Computed values

Formula & Space group & Method & Result \\
\hline
Zn$_2$SO$_4$ & P2/c & MACE-MPA-0+D3(BJ) (machine-learned potential) & cell volume (Z = 2) 201.2 Å³ \\
MoVAlO$_7$ & Pnma & r²SCAN+U & volume of the conventional unit cell (40 atoms) 561.6 Å³ \\
TcFr$_2$Cl$_6$ & Fm$\bar{3}$m & r²SCAN+rVV10 & cell volume 1100 Å³; number of atoms in the cell 36 \\
HfTi3O8 & C222 & SevenNet-0 (machine-learned potential) & unit cell volume (24 atoms) 297.1 Å³ \\
Rh$_3$Ni$_3$S$_8$ & R$\bar{3}$m & r²SCAN & volume of the unit cell (hexagonal axes) 670.7 Å³; number of atoms in the cell 42 \\
BeZn2SSe2 & Imm2 & PET-OMat-S+D3(BJ) (machine-learned potential) & cell volume V 234.0 Å³; number of formula units Z 2; volume per atom 19.50 Å³ \\
NbCrC$_2$ & P4/mmm & PET-OMat-S (machine-learned potential) & volume of the unit cell 41.39 Å³; number of formula units Z 1 \\
FeCuSeTe & R3m & PBEsol & volume of the unit cell (hexagonal axes) 210.3 Å³; number of formula units Z 3 \\
1T-NbSe$_2$ & - & PBE+D3(BJ) & volume of the conventional unit cell 62.12 Å³; number of formula units Z 1 \\
Al$_5$In$_2$P$_3$As$_4$ & R3m & GFN1-xTB (tight binding) & volume of the unit cell (hexagonal axes, Z = 3) 955.5 Å³ \\
SrTeV$_2$O$_8$ & C2/m & PET-OMat-S (machine-learned potential) & unit cell volume (Z = 2) 396.9 Å³ \\
TmDy$_2$K$_3$O$_6$ & C2/m & r²SCAN & conventional cell volume (Z = 2) 378.2 Å³ \\
Ni$_3$Co$_4$ & Immm & PBEsol & conventional cell volume (Z = 2) 145.5 Å³ \\
Pt$_3$OsSc$_3$PaSb$_4$ & R3m & r²SCAN & cell volume V (hexagonal axes) 799.9 Å³; number of atoms in the cell 36; volume per atom 22.22 Å³ \\
AgBaSb & P6$_3$/mmc & r²SCAN & unit cell volume 190.8 Å³; number of atoms in the cell 6 \\
CuPtLa$_2$Ge$_2$ & P$\bar{6}$m2 & PET-OMat-S (machine-learned potential) & unit cell volume 136.4 Å³; number of formula units Z 1 \\
ZnBaSb$_2$ & P4/nmm & r²SCAN+rVV10 & conventional cell volume (Z = 2) 238.1 Å³; volume per atom 29.76 Å³ \\
ZrNi5 & Cmmm & PET-OMAD-S (machine-learned potential) & unit-cell volume 142.2 Å³; number of formula units Z 2; volume per atom 11.85 Å³ \\
HgTlCl$_3$ & Pnma & r²SCAN & volume of the unit cell (20 atoms) 570.6 Å³; volume per atom 28.53 Å³ \\
GaSiO$_3$ & P$\bar{3}$1m & HSE06 & conventional cell volume (10 atoms) 114.5 Å³ \\
GaRuSc & P$\bar{6}$2m & PBEsol & cell volume V 142.8 Å³; number of formula units Z 3 \\
Sn$_2$BiNaO$_6$ & P4mm & MACE-MPA-0 (machine-learned potential) & unit cell volume (Z = 1) 140.2 Å³ \\
Pd$_5$Ni & Cmmm & r²SCAN & cell volume 172.1 Å³; number of atoms in the cell 12 \\
GaInO$_3$ & R32 & LDA & unit cell volume (hexagonal axes, 30 atoms) 327.2 Å³; volume per atom 10.91 Å³ \\